First-principles data

[diffusion Monte Carlo on cohesion (with LDA's fixed nodes)] monoclinic calcium arsenide Ca5As8 (C2/m): E_coh (DMC) = 3.43 eV per atom
[diffusion Monte Carlo on cohesion (with LDA's fixed nodes)] tetragonal ordered AlSb0.5P0.5 (I-42d): E_coh (DMC) = 3.74 eV per atom
[diffusion Monte Carlo on cohesion (with LDA's fixed nodes)] orthorhombic potassium calcium iodide K2CaI4 (Pbam): E_coh (DMC) = 3.129 eV per atom
[diffusion Monte Carlo on cohesion (with LDA's fixed nodes)] cubic beryllium phosphide Be3P2 (Ia-3): E_coh (DMC) = 3.63 eV per atom